First-principles data

[PBEsol, harmonic, at constant volume] chromium diboride (CrB2) (R-3m, #166): PBEsol harmonic phonon heat capacity C_V at 298 K = 44.1 J/(mol K); vs measured: CrB2 (P6/mmm): heat capacity = 52.5 J/(mol K)
[PBEsol, harmonic, at constant volume] hafnium zirconate (HfZrO4) (P-4m2, #115): PBEsol harmonic phonon heat capacity C_V at 298 K = 114.0 J/(mol K)
[PBEsol, harmonic, at constant volume] VBO4 (P3121, #152), element: V: PBEsol harmonic phonon heat capacity C_V at 298 K = 91.8 J/(mol K)